Computed values

Crystal  Symmetry  Method  Free-carrier plasma energy without interband screening [eV]  Smallest eigenvalue of the unscreened plasma frequency tensor [eV]  Energy of the lowest plasmon mode [eV]  Solar absorptance α_s (opaque) [%]  Visible transmittance T_vis at a film thickness of 10 nm [%]  Width of the hyperbolic region [eV]
Ir4Nb3Mg  P4/mmm  r2SCAN meta-GGA  6.58  6.03  13.29  37  14  0.00